Computed values

rhombohedral CoCu (R-3m)
functional: DFT-LDA
remark: doubtful: it includes the strain energy of another functional's geometry
ΔHf: 0.07 eV/atom

tetragonal P3S3O2 (I4/mmm)
functional: r2SCAN+D3(BJ)
ΔHf: -0.15 eV/atom

cubic Ba2ZnTeO6 (Fm-3m)
functional: r2SCANh
ΔHf: -2.22 eV/atom

RbAlThSe4 (P21/m)
functional: r2SCAN+rVV10
ΔHf: -1.62 eV/atom

orthorhombic WTi2C3 (Amm2)
functional: GGA-PBEsol
ΔHf: -0.16 eV/atom

beta-Li2SO4 (P21/c)
functional: HSE
ΔHf: -1.99 eV/atom
lab value: formation enthalpy = -1434.4 kJ/mol (298 K)

Fe0.5Co0.5Sn2 (I4/mcm), random alloy
functional: r²SCAN
ΔHf: 0.13 eV/atom

Hf2AlSi2 (Immm)
functional: r²SCAN
ΔHf: -0.67 eV/atom